{"formula": "RbSnIO6", "sg": "No. 182", "xc": "DFT-r2SCAN", "ab-plane hole mass [mₑ]": 7.6, "mh* along c [mₑ]": 7.8}
{"formula": "HfTe5", "sg": "Cm", "case": "sheet, 3 layers", "xc": "r2SCAN+D3(BJ)", "cleaving energy [J/m²]": 0.3}
{"formula": "BaNi2P4", "sg": "I4/mmm", "xc": "DFT (LDA)", "density of states within about 0.4 eV of the Fermi energy [states/eV per atom]": 0.386}
{"formula": "NaH2PO4·2H2O", "sg": "No. 19", "xc": "DFT-r2SCAN", "B0 [GPa]": 27}